Calculated properties

r2SCAN+rVV10 run on Fe-Pd-Cu compound FePd3Cu (space group Cmcm, orthorhombic) finished: conventional cell volume = 272.5 Å³, number of formula units Z = 4, volume per atom = 13.62 Å³
LDA run on BiSbTe3 (space group R3m, rhombohedral) finished: conventional cell volume (hexagonal axes) = 483.8 Å³, number of atoms in the cell = 15
EAM (force field) run on Ti3Ta2Al11 (space group P4mm) finished: conventional cell volume = 271.0 Å³, number of atoms in the cell = 16
PBEsol run on Ag-Pb compound Ag4Pb (space group R-3m, rhombohedral) finished: conventional cell volume (hexagonal axes, 15 atoms) = 289.3 Å³, volume per atom = 19.29 Å³